Sr2Ni16Al (space group R3m) / r²SCAN / magnetization: 0.37 T / spin polarization P at the Fermi energy: -68 %
Pu2Cl3F (space group C2/m) / r²SCAN+rVV10 / magnetization: 0.95 T
TiIr (space group Pm-3m) / r²SCAN / magnetization: 0.28 T / spin polarization P at the Fermi energy: 59 %
CrMnP (space group P-62m, no. 189) / r²SCAN / magnetization: 0.43 T / spin polarization P at the Fermi energy: 29 %
La3VN5 (space group I4/mcm, no. 140) / r²SCAN / magnetization: 0.085 T / spin polarization P at the Fermi energy: -89 %
Y3FeCo8 (space group R-3m, no. 166) / r²SCAN / magnetization: 0.86 T / spin polarization P at the Fermi energy: -59 %
ZnCoMnF6 (space group P-31c, no. 163) / r²SCAN+U / magnetization: 0.22 T
CoIr5Al6 (space group Cmmm, no. 65) / r²SCAN / magnetization: 0.054 T / spin polarization P at the Fermi energy: 43 %
La9AlSn2 (space group P4/mmm, no. 123) / r²SCAN / magnetization: 0.051 T / spin polarization P at the Fermi energy: 0.0 %
IrPd5 (space group P-6m2, no. 187) / r²SCAN / magnetization: 0.31 T / spin polarization P at the Fermi energy: -49 %
BaCuV2O7 (space group Pnma, no. 62) / r²SCAN+U / magnetization: 0.075 T
TlNpCl6 (space group P-31c, no. 163) / r²SCAN+U / magnetization: 0.089 T
Tl2UBr2Cl4 (space group C2/m, no. 12) / r²SCAN+U / magnetization: 0.078 T
Ag3CoBr2Cl6 (space group P-1, no. 2) / r²SCAN+U / magnetization: 0.15 T / spin polarization P at the Fermi energy: 16 %
LiYPaS4 (space group Imma, no. 74) / r²SCAN+rVV10 / magnetization: 0.066 T
cubic Laves phase YFe2 / r²SCAN / magnetization: 0.86 T / spin polarization P at the Fermi energy: -75 %; vs experiment: saturation moment per atom 0.97 μB
Eu3S4 (space group I-43d) / r²SCAN / magnetization: 1.40 T / spin polarization P at the Fermi energy: 100 %
PuCl5F (space group Imm2, no. 44) / r²SCAN+rVV10 / magnetization: 0.20 T / spin polarization P at the Fermi energy: 95 %
GdFeCl (space group P-3m1, no. 164) / r²SCAN+rVV10 / magnetization: 1.03 T / spin polarization P at the Fermi energy: 61 %
FrNiFeF6 (space group Imma, no. 74) / r²SCAN+U / magnetization: 0.25 T
U3TaC4 (space group P2/c, no. 13) / r²SCAN / magnetization: 0.26 T
EuPd2Cu3 (space group P6/mmm, no. 191) / r²SCAN / magnetization: 0.81 T / spin polarization P at the Fermi energy: 65 %
Co4Ni3Pt (space group Pmma) / r²SCAN / magnetization: 1.33 T / spin polarization P at the Fermi energy: -59 %
U6Ni (space group I4/mcm, no. 140) / r²SCAN / magnetization: 0.14 T / spin polarization P at the Fermi energy: 13 %